crystal, symmetry, case, method, remark, result, expt.
Zn3CuIr2, "Cmmm, no. 65", -, r²SCAN, -, mean Bader basin volume (Ir) 18.2 Å³; mean Bader basin volume (Cu) 12.1 Å³; mean Bader basin volume (Zn) 10.3 Å³, -
Ho3GeSe2, "Immm, no. 71", -, r²SCAN, -, shear modulus 54 GPa; Young's modulus 132 GPa, -
C7H5Cl2NS, "P21/c, no. 14", -, r2SCAN+rVV10, -, distance to the next valence band 0.00 eV, -
C6H4BrCu2N5, "Cc, no. 9", electron transport, HSE06 + SOC, "The electrons are so heavy that they may hop rather than move in bands, which the calculation assumes", Seebeck coefficient at 300 K (doping 1e+18 per cm³) -698 μV/K; Seebeck coefficient at 300 K (doping 1e+19 per cm³) -499 μV/K; Seebeck coefficient at 300 K (doping 1e+20 per cm³) -301 μV/K; Seebeck coefficient at 300 K (doping 1e+21 per cm³) -112 μV/K, -
CaYGa2, P4/mmm, -, r²SCAN, -, volume 23.4 Å³/atom, -
AgCu9Be5Si5Te20, I-4, -, r2SCAN+rVV10, -, bulk modulus 61 GPa, -
Co2NiCaO6, "C2/m, no. 12", "(131) face, NSP calculation", r2SCAN+rVV10, -, surface energy 1.52 J/m2, -
SmKCs2Cl6, "Fm-3m, no. 225", -, r2SCAN+rVV10 shifted to the HSE06 gap, -, onset of direct absorption at 10 per μm 6.83 eV; direct absorption at 589 nm 0.00 per μm; efficiency of an ideal solar cell 0.5 μm thick by direct absorption 0.0 %, -
Bi4Ge3O12, "I4/mmm, no. 139", -, HSE06+D3(BJ), -, onset of strong absorption (10 per μm) 4.787 eV; reflectance at 589 nm 16.58 %; refractive index at 589 nm 2.374; extinction coefficient at 589 nm 0.000; refractive index at 193 nm 2.937; extinction coefficient at 193 nm 1.686, "Bi4Ge3O12 (eulytine, I-43d): refractive index = 2.07 (single crystal, 298 K)"
CoSrF6, "R-3, no. 148", -, r2SCAN+U, has imaginary modes, most imaginary phonon frequency -38 cm-1; highest phonon frequency 690 cm-1; highest longitudinal phonon frequency at gamma 689 cm-1, -
Cd2MgS3, "Imm2, no. 44", free holes, r2SCAN + SOC, -, highest power factor over relaxation time (300 K) 18 ×10¹⁰ W/(m K² s); highest power factor over relaxation time (600 K) 48 ×10¹⁰ W/(m K² s); highest power factor over relaxation time (900 K) 76 ×10¹⁰ W/(m K² s), -
Zn4Ag2Cu3, "C2/m, no. 12", -, r²SCAN, -, field gradient Vzz (Ag) 2.49 ×10²¹ V/m²; field gradient's asymmetry (Ag) 0.49, -
GaNb4Si, "P4/mcc, no. 124", -, r²SCAN, -, reflectance (450 nm) 55 %; reflectance (550 nm) 55 %; reflectance (633 nm) 57 %; reflectance (650 nm) 57 %, -
Mg4CdSe5, P3m1, at 300 K, r2SCAN+rVV10, -, median free path (heat carriers) 47 nm; median speed (heat carriers) 1.8 km/s; median lifetime (heat carriers) 24 ps, -
Mo2La2C3, "C2/m, no. 12", -, r²SCAN, -, width of hyperbolic range 0.00 eV; mean interband ε2 from 800 to 2500 nm 34, -
ScHf3S6, C2/m, -, r²SCAN, -, elastic constant (C11) 151 GPa; elastic constant (C12) 38.4 GPa; elastic constant (C13) 54.1 GPa; elastic constant (C22) 177 GPa; elastic constant (C23) 55.9 GPa; elastic constant (C33) 134 GPa, -
Ti3FeBi5O15, "P21, no. 4", -, r2SCAN+U, -, net magnetic moment 0.00 μB/atom, -
RhZrTi2, "P4/mmm, no. 123", -, PET-OMat-S (machine-learned potential), -, elastic constant C44 61.02 GPa; Poisson's ratio (Hill average) 0.327; longitudinal speed of sound in a polycrystal 5.173 km/s; transverse speed of sound in a polycrystal 2.621 km/s; elastic Debye temperature 337.9 K, -
MgNa4Ge2Se6, "C2, no. 5", at T = 300 K, r²SCAN, -, lattice thermal conductivity within one 100 nm grain (a) 0.99 W/(m K); lattice thermal conductivity within one 100 nm grain (b) 0.83 W/(m K); lattice thermal conductivity within one 100 nm grain (c) 0.70 W/(m K), -
LiNaCsSb, "R3m, no. 160", -, GGA-PBEsol, -, formation energy -0.46 eV/atom, -
MgCuYTe3, "P21/m, no. 11", electron transport, HSE06 + SOC, -, "highest power factor over relaxation time (with a coefficient of at least 100 microvolt per K, 300 K) 3.8 ×10¹⁰ W/(m K² s); highest power factor over relaxation time (with a coefficient of at least 100 microvolt per K, 900 K) 23 ×10¹⁰ W/(m K² s)", -
W4S7Se, "Cm, no. 8", -, r2SCAN+D3(BJ), -, lowest optical phonon at the zone centre (negative if imaginary) 25.07 cm⁻¹, -
CdZnS2, Pna21, -, r²SCAN, -, nearest neighbours (Zn–S) 2.33 Å; nearest neighbours (Cd–S) 2.54 Å, -
Ga2Al3As4P, R3m, -, GGA-PBEsol, -, formation energy -0.41 eV/atom, -
Ag4Mg2Sr, "I4/mmm, no. 139", -, vdW-DF2, doubtful, density of states within about 0.2 eV of the Fermi level 0.357 states/eV per atom, -
KPuS2O8, "P-1, no. 2", -, r2SCAN+U, -, energy above hull 0.0 meV/atom; density 4.99 g/cm³, -
C4H11NO2Te, Pmn21, at 3 GPa, r2SCAN+D3(BJ), -, lattice constant a 7.990 Å; lattice constant b 6.681 Å; lattice constant c 5.472 Å; density 2.646 g/cm³; mean distance to the nearest neighbour 1.213 Å; shortest distance from H to its first shell of neighbours 1.026 Å, -
cubic Laves phase Al2U, -, +2% uniaxial deformation along [001], HISS, -, net magnetic moment 1.06 μB/atom, -
AlCu, "P212121, no. 19", -, r²SCAN, -, states at the Fermi level 0.25 per eV per atom, -
In4NPAs2, Pm, -, r²SCAN, -, lattice constant a 6.682 Å; lattice constant b 4.064 Å; lattice constant c 7.091 Å, -
In4GaAsSb4, R3m, "(11-20) surface, 6.7 Å film", r²SCAN, -, mean distance to the nearest neighbour 2.719 Å; distance between the film's outermost nuclei 5.221 Å; shortest distance between two atoms 2.615 Å, -
Sc5Se4S, "I4/m, no. 87", -, r²SCAN, -, interband ε2 (3 eV) 1.4; interband ε2 (5 eV) 7.7, -